Computed values

Ba₅FSb₃ (space group I4/mcm, tetragonal) by r²SCAN+rVV10 -> hole mass (in the ab plane) 0.47 m_e, hole mass (along c) 2.5 m_e
BiCd₂O₆Pa (space group R3, rhombohedral) by r2SCAN -> hole mass (in the ab plane) 2.1 m_e, hole mass (along c) 1.6 m_e